Simulation summary

Task: estimate the PBEsol result for GaAl3P4 (P-43m).
Answer: conventional cell volume (8 atoms) 164.4 Å³

Task: estimate the r2SCAN result for Ti3Rh6Fe2Ir (C2/m) (remark: doubtful).
Answer: conventional cell volume (Z = 2) 335.9 Å³

Task: estimate the LDA result for Co6ZrSi5Ge (P6mm).
Answer: conventional cell volume (Z = 1) 150.6 Å³

Task: estimate the r2SCAN result for K2MoS2 (R-3).
Answer: conventional cell volume (hexagonal axes, 45 atoms) 1127 Å³

Task: estimate the rev-vdW-DF2 result for MoOBrCl3 (P1).
Answer: conventional cell volume 283.9 Å³ and number of atoms in the cell 12

Task: estimate the PBEsol result for UGeTe (I4/mmm).
Answer: conventional cell volume (12 atoms) 279.5 Å³

Q: What does r2SCAN give for Ca2IrAuC (P4/mmm)?
A: The conventional cell volume (5 atoms) is 99.90 Å³.

Q: What does r2SCAN give for Ir2Nb3V3 (R32)?
A: The conventional cell volume (hexagonal axes, Z = 3) is 367.6 Å³.